First-principles data

Crystal	Symmetry	Functional	Phonon entropy Sph(50 K) [J/(mol K)]	Phonon entropy Sph(100 K) [J/(mol K)]	Phonon entropy Sph(200 K) [J/(mol K)]	Phonon entropy Sph(298 K) [J/(mol K)]	Phonon entropy Sph(600 K) [J/(mol K)]	Phonon entropy Sph(1000 K) [J/(mol K)]
trigonal Ba₂SrS₃	#164	r²SCAN+rVV10	27.0	82.8	167.4	223.2	325.8	401.4